[SevenNet-l3i5 (machine-learned potential)] ScZr2Al (space group P4/mmm): bulk modulus = 86 GPa
[r2SCAN] CaSc8SiS10 (space group P-1): bulk modulus = 72 GPa
[r2SCAN] VW2Mo2 (space group C2/m): bulk modulus = 277 GPa
[r2SCAN] Bi6WO12 (space group R-3): bulk modulus = 67 GPa
[r2SCAN] YSc5In4 (space group P4/mmm): bulk modulus = 65 GPa
[PBEsol] Al2Ge2O7 (space group P1): bulk modulus = 168 GPa
[r2SCAN+rVV10] SrSn2Sb2 (space group R-3m): bulk modulus = 41 GPa
[PBEsol] Ag2S (space group P212121): bulk modulus = 94 GPa